Li4MoO5 (Cc) | r²SCAN+U | G-modulus: 63 GPa | elastic modulus: 148 GPa